DFT results

r2SCAN+U run on monoclinic YbV₄O₈ (P2₁/c, monoclinic) finished: partial DOS of Yb 5d states at EF per eV and Yb atom = 0.012, partial DOS of Yb 4f states at EF per eV and Yb atom = 1.88, partial DOS of V 3d states at EF per eV and V atom = 0.48, partial DOS of O 2p states at EF per eV and O atom = 0.063
r²SCAN run on CrZn4 (I4/m) finished: net magnetic moment μ = 0.76 μB/atom
r²SCAN run on trigonal Nb₅C₄O₂ (P3̄m1, trigonal) finished: formation energy = -1.16 eV/atom
r²SCAN run on hexagonal LiBaPO₄ (P6₃, hexagonal) finished: hole effective mass mh* in the (001) plane = 24 mₑ, effective hole mass along the crystallographic c axis = 3.0 mₑ
r²SCAN run on hexagonal U₂₀Si₁₆C₃ (P6/mmm, hexagonal) finished: C atomic magnetic moment μ(C) = -0.13 μ_B
r²SCAN run on Ba3Sc2MoO9 (P-3m1), at 300 K finished: frequency ω at which the normalized cumulative κL reaches 50% = 65 cm-1, frequency ω at which the normalized cumulative κL reaches 90% = 289 cm-1
a dielectric-dependent hybrid + spin-orbit coupling run on La0.5Y0.5ScO3/SrZrO3 on SrZrO3(001) finished: VBO (first layer relative to the second layer) = 0.596 eV, computed bandgap of the first layer = 6.036 eV, computed bandgap of the second layer = 5.925 eV
r²SCAN run on tetragonal Y₂Rh₃CuSi₄ (P4̄m2, tetragonal) finished: electric field gradient Vzz at Y = 4.09 ×10²¹ V/m², Y-site field-gradient asymmetry parameter = 0.36, electric field gradient Vzz at Cu = 1.86 ×10²¹ V/m², Cu-site field-gradient asymmetry parameter = 0.00, Cu quadrupolar coupling magnitude = 9.90 MHz, highest ν_NQR(Cu) = 4.95 MHz
r2SCAN+rVV10 run on monoclinic RbTlGe₂Br₆ (C2/c, monoclinic) finished: centroid of the occupied Ge 4s PDOS (E_VBM = 0) = -5.78 eV, per-atom electron population of the occupied Ge(4p) states = 1.8, per-atom electron population of the occupied Br(4p) states = 5.3, centroid of the occupied Br 4p PDOS (E_VBM = 0) = -1.76 eV
r2SCAN+rVV10 run on BeTe(100) (F4̄3m)/InGaAs₂(001) (P4̄m2) [zincblende (100)] interface, coincidence cell 4 (remark: not checked against measurements) finished: VBO (film relative to the substrate) = -0.06 eV, CBO (film relative to the substrate) = 1.73 eV
r²SCAN run on tetragonal Pt₂NiIn (P4/mmm, tetragonal) finished: magnitude of ms(Ni) with SOC = 0.68 μ_B, total ms (with SOC) = 0.80 μB per formula unit
r²SCAN run on orthorhombic Ti₆Mn₅Co (Immm, orthorhombic) finished: DOS at EF = 0.69 per eV per atom
GGA-PBEsol run on tetragonal LiYS₂ (I4₁/amd, tetragonal) finished: formation energy = -1.91 eV/atom
r2SCAN+D3(BJ) run on monoclinic Y₂OBr₂ (C2/m, monoclinic), freestanding sheet, N = 2 layers finished: energy of cleavage = 0.23 J m-2
r2SCAN+rVV10 run on Rb2NaGaAs2 (Ibam) finished: m*_DOS (electrons) = 0.15 mₑ, effective conduction band density of states (300 K) = 1.5e+18 cm⁻³, energy separation to the next conduction band = 0.39 eV, hole eff. mass = 1.4 mₑ, effective hole mass for density of states calculations = 3.7 mₑ, effective density of states in the valence band at room temperature = 1.8e+20 cm⁻³
r²SCAN run on monoclinic Pt₈B₂P (C2/m, monoclinic) finished: formation energy = -0.26 eV/atom
r²SCAN run on orthorhombic Ti₂TaC₃ (Pnma, orthorhombic) finished: Ti–C nearest-neighbor distance = 2.16 Å, Ta–C nearest-neighbor distance = 2.17 Å
r2SCAN+rVV10 run on triclinic C₁₈H₁₀Cl₂O₂S₂ (P1̄, triclinic) finished: formation energy = -0.10 eV/atom
r2SCANh, of the electrons alone, at long wavelengths run on orthorhombic BaTaO₂N (Pmc2₁, orthorhombic) finished: optical birefringence = 0.207, refractive index n = 2.344
r2SCAN+D4 run on rhombohedral ZnAl (R3̄m, rhombohedral), (0001)-oriented surface finished: work function Φ = 4.25 eV
HSE06+D3(BJ) run on tetragonal BaRuAs (P4/nmm, tetragonal) (remark: without LO-TO splitting) finished: highest-frequency Γ mode without LO–TO splitting = 293 cm-1
r²SCAN run on SrAg2In2 (I4/mmm) finished: V/N = 25.9 Å^3/atom
GGA-PBEsol run on orthorhombic Mn₃Fe₂RuNi₃Ga₃ (Imm2, orthorhombic) finished: average DOS within approximately ±0.4 eV of the Fermi level = 0.698 states/eV per atom, spin polarisation near the Fermi level = 50.17 %, GH = 91.09 GPa, Young's modulus (Voigt–Reuss–Hill average) = 238.8 GPa, highest Γ-point phonon frequency of the simulation cell = 289.5 cm-1, largest local magnetic moment (spin contribution) = 2.821 μ_B
GGA-PBEsol run on trigonal Be₂Cd₄SeTe₅ (P3m1, trigonal) (remark: doubtful) finished: in-plane (⊥ c) lattice thermal conductivity at room temperature = 3.733 W m-1 K-1, average electronic part of the relative permittivity = 8.434, orientationally averaged refractive index in the long-wavelength limit = 2.904